Computed values

Compound & Symmetry & System & Method & Remark & Result \\
\hline
TiPdAgAl & F-43m & - & DFT-r2SCAN & - & electron occupation of the 3d subshell per titanium atom 2.9; DOS-weighted average of E − E_F over occupied Ti 3d states -1.89 eV; electron occupation of the 4d subshell per palladium atom 9.3; DOS-weighted average of E − E_F over occupied Pd 4d states -3.74 eV; electron occupation of the 4d subshell per silver atom 9.7; DOS-weighted average of E − E_F over occupied Ag 4d states -5.80 eV \\
Pt3In2 & P6_3/mmc & at 600 K & DFT-r2SCAN & - & third-order anharmonic force in classically sampled thermal configurations as a percent of the harmonic force 27; four-phonon scattering as a percentage of all scattering of heat-carrying phonons 11; 100 × κ_C/(κ_P + κ_C) 16 \\
Ti3Pd4Sb4 & I-42m & p-type carriers & r2SCAN with spin–orbit coupling & The undoped crystal's own electrons and holes change the coefficient by 10 μV/K or more up to 10¹⁸ per cm³ at 600 K and up to 10¹⁹ at 900 K, and the second set's often at heavier doping and lower temperature too. Those values hang on the gap, and on giving electrons and holes the same relaxation time & S (900 K, doping 1e+18 cm⁻³) 124 μV K⁻¹; S (900 K, doping 1e+19 cm⁻³) 324 μV K⁻¹; S (900 K, doping 1e+20 cm⁻³) 380 μV K⁻¹; S (900 K, doping 1e+21 cm⁻³) 196 μV K⁻¹ \\
Ca3Ga3NbSi2O14 & P321 & - & r2SCAN shifted to the HSE06 gap & - & absorption threshold for vertical transitions at α = 1 μm⁻¹ 5.43 eV; computed energy difference ΔE (absorption onset minus band gap) 0.09 eV; absorption threshold for vertical transitions at α = 10 μm⁻¹ 5.44 eV; direct absorption coefficient at 589 nm 0.00 per μm; theoretical maximum power conversion efficiency of a 0.5 μm thick solar cell from direct absorption 0.0 % \\
Ni3Cu & Pmm2 & - & DFT-r2SCAN & - & intraband plasma frequency 6.05 eV; rms band velocity at the Fermi level 4.12 ×10⁵ m/s; ρ_0 × λ 7.24 ×10⁻¹⁶ Ω m²; smallest principal plasma frequency 5.71 eV; ω_p,max 6.57 eV; product of resistivity and electron mean free path along the most favourable axis 5.66 ×10⁻¹⁶ Ω m² \\
Hf2WRu5B2 & P4/mbm & - & DFT-r2SCAN & - & principal EFG component V_zz at the B site -0.07 ×10²¹ V/m²; asymmetry parameter η of the B EFG tensor 0.34; B quadrupolar coupling constant C_Q (absolute value) 0.070 MHz; highest B NQR frequency 0.036 MHz \\
Mg2TiSiN4 & Pmn21 & at 300 K & DFT-r2SCAN & - & lattice thermal conductivity (κ_l) along [100] 54 W/(m K); lattice thermal conductivity along the b axis 43 W/(m K); LTC along the c-axis 55 W/(m K) \\
ZrTiNb2 & P4mm & - & DFT-r2SCAN & - & fractional change in magnetic moment per fractional change in volume 3.81; bulk modulus 121 GPa \\
FeNi3Pd & P-1 & - & DFT-r2SCAN & - & ρλ along the worst axis 12.2 ×10⁻¹⁶ Ω m²; spin polarisation of the current 75 % \\
C35H24N2O14Rh2 & P-1 & - & r2SCAN+rVV10 & - & computed E_g^dir 1.65 eV \\
Ca3Ag4Bi4 & Immm & - & r2SCAN+rVV10 & - & imaginary part of the interband dielectric function at 3 eV 22; imaginary part of the interband dielectric function at 5 eV 5.3 \\
Zr5Ti7O24 & Pc & niobium dopant on a zirconium site, site 2a at 0 0.08 0 & r2SCAN with HSE06 band edges & - & zero-phonon energy for hole capture at a centre of charge 0 4.09 eV; average vibrational quantum for hole capture by a center of charge 0 84 meV; E_em (radiative h⁺ capture, initial charge 0) 3.29 eV \\
LiTlIBr & P6_3mc & - & r2SCAN+rVV10 & - & mean Bader effective charge Q_B of Li 0.90 e; mean Bader effective charge Q_B of Tl 0.64 e; mean Bader effective charge Q_B of I -0.81 e; mean Bader effective charge Q_B of Br -0.72 e \\
Ti3CAsN & P-3m1 & - & DFT-r2SCAN & - & stiffness matrix element C11 364 GPa; stiffness matrix element C12 117 GPa; stiffness matrix element C13 140 GPa; stiffness matrix element C33 369 GPa; stiffness matrix element C44 166 GPa; stiffness matrix element C14 0.7 GPa \\
FeSiF6 & P-1 & - & r2SCAN+U & - & average Bader volume of Fe 9.6 Å3; average Bader volume of Si 2.3 Å3; average Bader volume of F 13.3 Å3 \\
VAuGa2 & P4/mmm & - & r2SCAN-L & - & density of states within about 0.2 eV of the Fermi energy 0.431 states/eV per atom; mean Fermi speed 3.903 10⁵ m/s \\
Bi2ZnCrO6 & Cm & - & r2SCAN+U & - & principal EFG component V_zz at the Bi site -23.8 ×10²¹ V/m²; asymmetry parameter η of the Bi EFG tensor 0.55; Bi quadrupolar coupling constant C_Q (absolute value) 242 MHz; highest Bi NQR frequency 39.4 MHz; principal EFG component V_zz at the Zn site 3.42 ×10²¹ V/m²; asymmetry parameter η of the Zn EFG tensor 0.72 \\
Sr2CrSbO6 & C2/m & (31-2) surface & r2SCAN+U & - & surface formation energy 1.5 J/m² \\
K2CdZrSe4 & P2/m & - & r2SCAN+rVV10 & - & d_NN(Zr–Se) 2.72 Å; d_NN(Cd–Se) 2.78 Å; d_NN(K–Se) 3.15 Å \\
NaTaN2 & R-3m & - & DFT-r2SCAN & - & electron occupation of the 5d subshell per tantalum atom 2.6; occupied Ta 5d band centre relative to the VBM -3.90 eV; electron occupation of the 2p subshell per nitrogen atom 4.3; occupied N 2p band centre relative to the VBM -2.74 eV \\
Hg0.25Cd0.75S0.875Se0.125/Hg0.25Cd0.75S on InP(001) & - & - & HSE06 with spin–orbit coupling & - & conduction band lineup (Hg0.25Cd0.75S measured from Hg0.25Cd0.75S0.875Se0.125) 0.021 eV; valence band lineup (Hg0.25Cd0.75S0.875Se0.125 measured from Hg0.25Cd0.75S) 0.095 eV; computed energy gap of Hg0.25Cd0.75S0.875Se0.125 1.486 eV; computed energy gap of Hg0.25Cd0.75S 1.602 eV \\
Sc2In2Al3N7 & Cm & -2.4% uniaxial strain along [010] & DFT-r2SCAN & - & maximum first-shell Sc–neighbour separation r_max 2.344 Å; mean lateral strain ε_lat 0.819 % \\
stannite Cu2CdGeSe4 & I-42m & Co on Cu's site & r2SCAN with HSE06 band edges & further charges may be stable & no. of unpaired electrons for defect charge +1 3; no. of unpaired electrons for defect charge 0 2 \\
sinoite (Si2N2O) & - & oxygen-oxygen pair (O_N–O_N) & PBE0 & the host may rearrange around O_N–O_N(-1) & binding energy of the complex for O_N (q = -1) + O_N (q = 0) → (O_N-O_N) (q = -1) (isolated defects minus complex) 1.47 eV \\